First-principles data

Y3Pd2Sn3 (P-62m) by DFT (r2SCAN) → cell volume (Z = 1) 188.1 Å³
PtCu₂ (I4/mmm) by DFT (r2SCAN) → conventional cell volume 76.50 Å³, number of atoms in the cell 6
Ta₅TiSi₈ (Amm2) by DFT (r2SCAN) → unit cell volume (28 atoms) 421.7 Å³, volume per atom 15.06 Å³
Cd5S4Se (R3m) by DFT-PBEsol → volume of the conventional unit cell (hexagonal axes) 760.5 Å³, number of atoms in the cell 30
Y₄Co₂InGe₄ (C2/m) by DFT (r2SCAN) → volume of the conventional unit cell (22 atoms) 437.4 Å³
HfIr₂NiSi₄ (Pm) by DFT-PBE → volume of the conventional unit cell (8 atoms) 118.1 Å³
Ca2Zn5In (Cmcm) by DFT (r2SCAN) → volume of the unit cell 656.6 Å³, number of formula units Z 4
Li₂In₅Ag (I4/mmm) by DFT-PBEsol → cell volume V (Z = 2) 332.9 Å³
ZrOSe (F4̄3m) by DFT (r2SCAN) → volume of the conventional unit cell (Z = 4) 212.5 Å³
RbPaCl6 (F-43m) by DFT (r2SCAN) → volume of the conventional unit cell (Z = 4) 1140 Å³
thorium oxyselenide (ThOSe) (P4/nmm) by SevenNet-0 (machine-learned potential) → volume of the conventional unit cell (Z = 2) 116.1 Å³, volume per atom 19.36 Å³
In₄C₂SSe (I4̄) by HSE12s → cell volume V 338.4 Å³, number of formula units Z 2
AlLa (Pm-3m) by hybrid DFT (HSE06) → conventional cell volume 55.00 Å³, number of formula units Z 1
O-form phosphorus pentoxide by DFT (r2SCAN) → volume of the unit cell 708.4 Å³, number of formula units Z 8
Cs₄Rb₃KH₈ (R3̄m) by r2SCAN+rVV10 → volume of the conventional unit cell (hexagonal axes) 1347 Å³, number of formula units Z 3, volume per atom 28.07 Å³
ThRu₄P₁₂ (Im3̄) by DFT (r2SCAN) → volume of the conventional unit cell 526.3 Å³, number of atoms in the cell 34